{"formula": "rhombohedral Hf1 Ni3", "sg": "R-3m, No. 166", "xc": "r2SCAN+SOC", "remark": "The undoped crystal's own electrons and holes change the coefficient by 10 μV/K or more up to 10²¹ per cm³ at 300 K, up to 10²¹ at 600 K and up to 10²¹ at 900 K, and the second set's often at heavier doping and lower temperature too. Those values, of which some even have their sign reversed, hang on the overlap, and on giving electrons and holes the same relaxation time. HSE06 gives these bands no gap", "Seebeck coefficient α at room temperature without doping [uV/K]": -18, "Seebeck coefficient α at 600 K without doping [uV/K]": -14, "Seebeck coefficient α at 900 K without doping [uV/K]": -5}
{"formula": "tetragonal Cd1 Ge2 Tm2", "sg": "P4/mbm, No. 127", "xc": "HSE", "Seebeck coefficient α at room temperature without doping [uV/K]": 0, "Seebeck coefficient α at 600 K without doping [uV/K]": 2, "Seebeck coefficient α at 900 K without doping [uV/K]": 6}
{"formula": "hexagonal K1 Mo3 Se3", "sg": "P63/m, No. 176", "xc": "HSE06+SOC", "Seebeck coefficient α at room temperature without doping [uV/K]": -2, "Seebeck coefficient α at 600 K without doping [uV/K]": -3, "Seebeck coefficient α at 900 K without doping [uV/K]": -4}
{"formula": "monoclinic P6 Pt4 Sr1", "sg": "C2/c, No. 15", "xc": "HSE06+SOC", "intrinsic Seebeck coefficient along the direction of highest electrical conductivity at 600 K [uV/K]": -451, "intrinsic Seebeck coefficient along the direction of highest electrical conductivity at 900 K [uV/K]": -336, "Seebeck coefficient S of the undoped material at 600 K along the axis of second-highest conductivity [uV/K]": -11, "Seebeck coefficient S of the undoped material at 900 K along the axis of second-highest conductivity [uV/K]": -9, "thermoelectric power of the undoped crystal along its least conducting principal axis at 600 K [uV/K]": 27, "thermoelectric power of the undoped crystal along its least conducting principal axis at 900 K [uV/K]": -16}
{"formula": "type-II clathrate Ge", "sg": "Fd-3m", "xc": "r2SCAN+SOC", "remark": "The undoped crystal's own electrons and holes change the coefficient by 10 μV/K or more up to 10¹⁸ per cm³ at 900 K, and the second set's often at heavier doping and lower temperature too. Those values hang on the gap, and on giving electrons and holes the same relaxation time. r2SCAN usually makes a gap too narrow. In the DFT code and without spin-orbit coupling, HSE06 gives these bands a gap of 1.43 eV", "Seebeck coefficient α at 600 K without doping [uV/K]": -624, "Seebeck coefficient α at 900 K without doping [uV/K]": -494}
{"formula": "orthorhombic B4 Mg1 Os3", "sg": "Cmcm, No. 63", "xc": "r2SCAN+SOC", "remark": "The undoped crystal's own electrons and holes change the coefficient by 10 μV/K or more up to 10²¹ per cm³ at 300 K, up to 10²¹ at 600 K and up to 10²¹ at 900 K, and the second set's often at heavier doping and lower temperature too. Those values, of which some even have their sign reversed, hang on the overlap, and on giving electrons and holes the same relaxation time. r2SCAN can close a real gap. HSE06 gives these bands no gap", "intrinsic Seebeck coefficient along the c axis at 600 K [uV/K]": 0}
{"formula": "tetragonal Bi1 In2 Te4", "sg": "P4/nnc, No. 126", "xc": "HSE06+SOC", "Seebeck coefficient α at 600 K without doping [uV/K]": 760, "Seebeck coefficient α at 900 K without doping [uV/K]": 525}
{"formula": "trigonal Bi2 Li3 Pr1", "sg": "P-3m1, No. 164", "xc": "r2SCAN+SOC", "remark": "The undoped crystal's own electrons and holes change the coefficient by 10 μV/K or more up to 10²⁰ per cm³ at 300 K, up to 10²⁰ at 600 K and up to 10²⁰ at 900 K, and the second set's often at heavier doping and lower temperature too. Those values, of which some even have their sign reversed, hang on the overlap, and on giving electrons and holes the same relaxation time. r2SCAN can close a real gap. In the DFT code and without spin-orbit coupling, HSE06 gives these bands no gap", "Seebeck coefficient α at room temperature without doping [uV/K]": -13, "Seebeck coefficient α at 600 K without doping [uV/K]": -21, "Seebeck coefficient α at 900 K without doping [uV/K]": -23}